First-principles data

Hg3Ta2(SO4)F10 (space group Fdd2, #43) was studied in r²SCAN+rVV10, where its elastic constant (C44) equals 4.5 GPa, its elastic constant (C55) equals 9.8 GPa and its elastic constant (C66) equals 27.0 GPa. Within DFT-r2SCAN, YHf2Zr3N6 (space group C2/m, #12) is found to have an elastic constant (C44) of 206 GPa, an elastic constant (C55) of 149 GPa, an elastic constant (C66) of 142 GPa, an elastic constant (C15) of 28.6 GPa, an elastic constant (C25) of -15.7 GPa and an elastic constant (C35) of -10.3 GPa.